[SevenNet-0 (machine-learned potential)] Cs2Rb2TeSe [Imma]: cell volume = 1252 Å³, number of formula units Z = 4, volume per atom = 52.15 Å³
[HSE06] Y6Hg2AlIn3 [I4mm, tetragonal]: volume of the unit cell = 617.6 Å³, number of formula units Z = 2
[r2SCAN] Sc2AgZn [Cmcm, orthorhombic]: conventional cell volume (Z = 4) = 307.8 Å³
[PBEsol] AuZrP2 [P4/nmm, tetragonal]: conventional cell volume = 132.4 Å³, number of atoms in the cell = 8
[B3LYP] Ni2SiO4 [Fd-3m]: volume of the unit cell = 534.2 Å³, number of atoms in the cell = 56
[rigid-ion Morse (force field)] BaMgZr2O6 [I-42m, tetragonal]: unit-cell volume = 271.1 Å³, number of atoms in the cell = 20, volume per atom = 13.55 Å³
[optB88-vdW] Zn4S2SeTe [I-4, tetragonal]: cell volume = 368.0 Å³, number of formula units Z = 2, volume per atom = 23.00 Å³
[r2SCAN] Fe4AlSi3 [P4/mmm, tetragonal]: cell volume (8 atoms) = 83.36 Å³
[r2SCAN] Ca3AuIn3Si2 [P-62m, hexagonal]: conventional cell volume = 207.5 Å³, number of formula units Z = 1
[r2SCAN] Ir4Pt5 [I4/mmm]: volume of the unit cell = 267.3 Å³, number of atoms in the cell = 18
[r2SCAN] MgCuGe [P4/nmm, tetragonal]: cell volume = 97.86 Å³, number of atoms in the cell = 6, volume per atom = 16.31 Å³
[LDA] zinc-blende CdTe [F-43m]: cell volume = 260.4 Å³, number of formula units Z = 4
[PET-OMAD-S (machine-learned potential)] Tl2SBr5Cl [I4mm]: unit cell volume (18 atoms) = 498.2 Å³
[HSE06] Ti2AlN [C2/m, monoclinic]: unit cell volume = 104.1 Å³, number of atoms in the cell = 8
[optB88-vdW] Zn4Hg2Se4TeS [Cm, monoclinic]: volume of the unit cell = 634.4 Å³, number of formula units Z = 2
[PET-MAD-S 1.6 (machine-learned potential)] SnSi3O8 [P3m1]: conventional cell volume = 232.1 Å³, number of formula units Z = 1, volume per atom = 19.34 Å³
[r2SCAN] Ba3Au3InO6 [R-3m]: volume of the unit cell (hexagonal axes, 39 atoms) = 828.4 Å³
[HSE06] MnAl2B2 [P4/mbm, tetragonal] (remark: doubtful): cell volume (Z = 2) = 103.4 Å³
[HSE06] MgLuCu2 [Fm-3m, cubic]: unit cell volume = 286.8 Å³, number of formula units Z = 4
[HSE06] Y2SiS [P4/mmm, tetragonal]: unit cell volume (Z = 1) = 91.91 Å³
[PBEsol] Au3VTe4 [P-42m]: conventional cell volume = 207.0 Å³, number of atoms in the cell = 8, volume per atom = 25.88 Å³
[r2SCAN+rVV10] HgGaCl3 [P21]: cell volume V (10 atoms) = 252.9 Å³, volume per atom = 25.29 Å³
[r2SCAN+rVV10] FeCo5 [P-3m1, trigonal]: unit cell volume = 65.94 Å³, number of formula units Z = 1
[PBEsol] BiSbMnFeO6 [R3, rhombohedral]: volume of the unit cell (hexagonal axes, 30 atoms) = 352.7 Å³